Computed values

crystal & space group & system & method & remark & result \\
\hline
o-hafnium oxide & Pca2$_{1}$, orthorhombic & titanium-on-hafnium substitution complexed with the oxygen self-interstitial & r2SCAN meta-GGA & the host may rearrange around O_i(+2) & binding energy (positive if they attract) (Ti_Hf(0) + O_i(+2) → Ti_Hf–O_i(+2)) 0.58 eV \\
sodium lithium plutonium oxide Na$_{3}$Li$_{2}$PuO$_{6}$ & C2/m, monoclinic & - & HSE06 hybrid DFT & - & calculated band gap 3.33 eV \\
barium gallium tantalum oxide Ba$_{4}$GaTaO$_{8}$ & Cmmm, orthorhombic & at 600 kelvin & r2SCAN meta-GGA & - & lattice thermal conductivity 2.3 W/(m K); isotopically pure lattice thermal conductivity 2.3 W/(m K); lattice thermal conductivity in 100 nm grains 2.0 W/(m K); lattice thermal diffusivity 0.93 mm²/s; isochoric heat capacity 2.52 MJ/(m³ K); heat capacity weighted anharmonic linewidth percent of frequency 5.6 \\
VSb (vanadium antimonide) & Pnma, orthorhombic & - & r2SCAN meta-GGA & - & energy above hull 10 meV/atom; cohesive energy 3.87 eV/atom; density 6.95 g/cm³; formation energy with spin-orbit coupling -0.264 eV/atom \\